Q: What does SCAN+rVV10 give for rhombohedral Zn2AlBiO6 in R3, rhombohedral?
A: The conventional cell volume (hexagonal axes) is 318.3 Å³ and the number of atoms in the cell is 30.

Task: estimate the GGA-PBE result for orthorhombic Cs3TeI in Pnma, orthorhombic.
Answer: conventional cell volume (20 atoms) 1444 Å³ and volume per atom 72.19 Å³

Task: estimate the PBE+D3(BJ) result for orthorhombic Zn7SSe6 in Imm2, orthorhombic.
Answer: conventional cell volume 635.3 Å³ and number of atoms in the cell 28

Q: What does HSE give for trigonal Ba2CaTe3 in P-3m1, trigonal?
A: The conventional cell volume is 238.1 Å³, the number of formula units Z is 1 and the volume per atom is 39.68 Å³.

Task: estimate the PET-OMAD-S (machine-learned potential) result for rhombohedral Sn3SiS8 in R-3m, rhombohedral.
Answer: conventional cell volume (hexagonal axes) 777.7 Å³ and number of formula units Z 3

Q: What does r²SCAN give for monoclinic SrEuCdO2Cl2 in Cm, monoclinic?
A: The conventional cell volume is 299.5 Å³ and the number of formula units Z is 2.

Task: estimate the GGA-PBEsol result for HfRuP in P-62m.
Answer: conventional cell volume (9 atoms) 132.2 Å³ and volume per atom 14.69 Å³

Task: estimate the vdW-DF2 result for sylvanite (AgAuTe4).
Answer: conventional cell volume 405.6 Å³ and number of formula units Z 2